Simulation summary

DFT-LDA run on cubic BiSb in Fm-3m finished: volume of the unit cell (8 atoms) = 245.7 Å³
WC run on TiSnO4 in I41/a finished: conventional cell volume (Z = 4) = 259.5 Å³
r²SCAN run on orthorhombic Sr2CoInO5 in Ima2 finished: volume of the conventional unit cell = 488.2 Å³, number of atoms in the cell = 36
GGA-PBEsol run on tetragonal BeInAlSe4 in I-4 finished: unit cell volume (14 atoms) = 330.5 Å³, volume per atom = 23.61 Å³
HSE run on tetragonal CuMnF4 in I4/mcm finished: unit cell volume = 274.6 Å³, number of formula units Z = 4
r2SCAN+D4 run on BiAsO3 in Pna21 finished: cell volume V = 306.6 Å³, number of atoms in the cell = 20
r²SCAN run on orthorhombic ThRh5As2 in Immm finished: unit cell volume (Z = 2) = 264.6 Å³
r²SCAN run on tetragonal Ba12SrO6(O2)7 in I4mm finished: unit cell volume (66 atoms) = 1198 Å³
r²SCAN run on Li2BaMn2As3 in Cmc21 finished: volume of the conventional unit cell (32 atoms) = 704.0 Å³, volume per atom = 22.00 Å³
MACE-MPA-0 (machine-learned potential) run on KSmO2 in R-3m finished: conventional cell volume (hexagonal axes, 12 atoms) = 211.9 Å³
EAM (force field) run on hexagonal PdPtFe6 in P-6m2 finished: volume of the conventional unit cell (8 atoms) = 97.54 Å³, volume per atom = 12.19 Å³
r²SCAN run on rock-salt KCl in Fm-3m finished: conventional cell volume (8 atoms) = 248.9 Å³
MACE-MPA-0 (machine-learned potential) run on orthorhombic ordered Ta2NbMo0.5W0.5Co2 in Amm2 finished: conventional cell volume = 364.7 Å³, number of atoms in the cell = 24
PET-OMAD-S+D3(BJ) (machine-learned potential) run on monoclinic Hf3ZrO8 in C2/m finished: unit-cell volume = 295.2 Å³, number of formula units Z = 2
B3LYP+SOC run on tetragonal CsRbBr2F2 in I4mm finished: unit cell volume = 374.6 Å³, number of formula units Z = 2
GGA-PBEsol run on SnGe7C4 in P3m1 finished: cell volume = 189.9 Å³, number of formula units Z = 1, volume per atom = 15.82 Å³
CHGNet 0.3.0 (machine-learned potential) run on tetragonal CrB finished: volume of the unit cell (16 atoms) = 133.2 Å³
r²SCAN run on monoclinic Cd8SO4SeTe2 in Pm finished: cell volume V (16 atoms) = 355.6 Å³
GGA-PBEsol run on ferroelectric LiNbO3 in R3c finished: volume of the unit cell (hexagonal axes) = 315.6 Å³, number of formula units Z = 6
PET-OMat-S+D3(BJ) (machine-learned potential) run on tetragonal BaSrS3 in I41md finished: volume of the conventional unit cell = 541.2 Å³, number of formula units Z = 4
HSE run on hexagonal Nb4ZnSiC2 in P-6m2 finished: conventional cell volume (8 atoms) = 113.1 Å³
PET-OMat-S+D3(BJ) (machine-learned potential) run on tetragonal Sc4InN5 in I4/m finished: volume of the conventional unit cell = 230.4 Å³, number of formula units Z = 2, volume per atom = 11.52 Å³
BEEF-vdW run on GaF3 in R-3c finished: conventional cell volume (hexagonal axes) = 299.8 Å³, number of atoms in the cell = 24, volume per atom = 12.49 Å³
r²SCAN run on monoclinic Gd3O4 in C2/m finished: volume of the unit cell = 440.2 Å³, number of formula units Z = 4